The (10-10) surface of Zr8O2N (P-3m1) was studied in r2SCAN meta-GGA, where its surface energy σ equals 1.59 J m⁻².

The (101) face of triclinic Pd<sub>13</sub>B<sub>2</sub> (#2) was studied in RPBE, where its surface energy σ equals 1.23 J m⁻².

The (103) face of orthorhombic BaCdPo<sub>2</sub> (#62) was studied in r2SCAN+rVV10 (remark: perhaps lowered by a distortion), where its surface energy σ equals 0.48 J m⁻².

The (11-20) face of hexagonal Mg<sub>5</sub>Pd<sub>2</sub> (#194) was studied in r2SCAN meta-GGA, where its surface energy σ equals 1.00 J m⁻².

Within r2SCAN meta-GGA, the (115) face of orthorhombic CrFe<sub>4</sub> (#69) is found to have a surface energy σ of 2.61 J m⁻².

The (110) face of orthorhombic Si<sub>2</sub>ON<sub>2</sub> (#36) was studied in r2SCAN+rVV10, where its surface energy σ equals 2.17 J m⁻².

The (103) surface of BiSc4O5 (I-4m2) was studied in r2SCAN meta-GGA, where its surface energy σ equals 0.74 J m⁻².

The (100) face of tetragonal NaLi<sub>3</sub>SiO<sub>4</sub> (#87) was studied in r2SCAN meta-GGA, where its surface energy σ equals 0.93 J m⁻².

Within r2SCAN meta-GGA, the (100) face of orthorhombic MgAs<sub>2</sub> (#33) is found to have a surface energy σ of 0.43 J m⁻².

Within r2SCAN meta-GGA, the (11-20) face of hexagonal RbAuTe (#194) (film thickness 9.4 Å) is found to have a surface energy σ of 0.21 J m⁻².

The (01-12) surface of PbGeO3 (R-3) was studied in r2SCAN meta-GGA (remark: perhaps lowered by a distortion), where its surface energy σ equals 0.36 J m⁻².

The (110) surface of ErNiZnSi2 (I-4m2) (no spin) was studied in r2SCAN meta-GGA, where its surface energy σ equals 1.67 J m⁻².

The (100) face of tetragonal Ba<sub>5</sub>Hf<sub>4</sub>S<sub>13</sub> (#139) (terminated by Ba<sub>5</sub>Hf<sub>4</sub>S<sub>13</sub> over Ba<sub>5</sub>Hf<sub>4</sub>S<sub>13</sub>) was studied in r2SCAN+rVV10, where its surface energy σ equals 0.68 J m⁻².

The (113) face of tetragonal Ta<sub>4</sub>Mn<sub>5</sub>CoAl<sub>2</sub> (#115) was studied in r2SCAN meta-GGA, where its surface energy σ equals 2.44 J m⁻².

The (0001) face of hexagonal NaCrTe<sub>2</sub> (#194) was studied in r2SCAN meta-GGA, where its surface energy σ equals 0.44 J m⁻².

Within DFT (PBEsol), the (11-20) face of rhombohedral Ag<sub>3</sub>Cu<sub>2</sub>Al<sub>3</sub> (#160) (film thickness 4.2 Å) is found to have a surface energy σ of 1.24 J m⁻².